Computed values

Crystal & Symmetry & Case & Method & Remark & Result \\
\hline
gallium aluminum arsenide (Ga4Al3As7) & R3m & - & rSCAN & doubtful: it includes the strain energy of another functional's geometry & enthalpy of formation -0.54 eV atom⁻¹ \\
intermetallic CoAg2Ni6Cu6 & Fmm2 & 6 GPa & PBEsol+DMFT & - & largest local d moment surviving at long times in the paramagnet 1.488 μB; largest instantaneous d-shell moment m_inst 1.787 μB; mass enhancement m*/m 3.502 \\
barium ruthenium tungsten oxide (Ba4Ru2WO12) & R3m & - & r2SCAN meta-GGA & - & tungsten electric field gradient (Vzz) 12.2 ×10²¹ V/m²; quadrupole asymmetry parameter for tungsten 0.00 \\
BBiCa3O3 & P63/mmc & - & r2SCAN meta-GGA & - & ρ 4.33 g/cm3; signed distance to the hull of all other phases (positive above) -37 meV per atom; atomization energy per atom 5.45 eV atom⁻¹ \\
bismuth ferrite (BiFeO3) & Pm & - & r2SCAN+U and HSE06 & - & frequency ω of the strongest infrared-active mode 426 cm^-1; intensity of the strongest infrared line 895 km/mol; sum of IR intensities 4951 km/mol; wavenumber of the highest-lying longitudinal polar phonon 699 cm^-1 \\
lutetium/silicon(001) contact & - & - & r2SCAN with HSE06 band edges & - & barrier height ΦBn 0.13 eV; barrier height ΦBp 0.98 eV \\
In2Ga4Te5Se & Cm & - & rVV10 & - & CBM effective mass 0.09 m_e \\
intermetallic Sr11Ga4Sn3 & Fm-3m & dilute solid solution of copper & r2SCAN meta-GGA & it replaces Sr; with a chemical potential of 0.0 eV for the replaced atom & enthalpy of solution from the pure element 0.05 eV \\
magnesium silicide (111)/tungsten diselenide (0001) interface & - & - & r2SCAN+rVV10 with HSE06 band edges & - & valence band offset (Mg2Si relative to WSe2) 1.04 eV; conduction band offset (Mg2Si relative to WSe2) 0.17 eV \\
BFeMnO4 & Pnma & - & r2SCAN+U & - & average volume per atom 9.6 A^3/atom \\
amorphous SiO2/HfO2 gate stack with BeO_x dipole layer & - & - & r2SCAN meta-GGA & a learned potential made the glass & ΔVT 0.151 V; change in thickness on adding the layer 1.14 Å; energy per cation relative to the crystalline oxide 0.498 eV \\
Ba2Pd6InB & R-3m & - & r2SCAN meta-GGA & - & abs(CQ) for Pd 106 MHz; Pd NQR frequency ν_NQR (highest line) 30.9 MHz; indium electric field gradient (Vzz) -25.2 ×10²¹ V/m²; quadrupole asymmetry parameter for indium 0.00; abs(CQ) for In 470 MHz; In NQR frequency ν_NQR (highest line) 78.4 MHz \\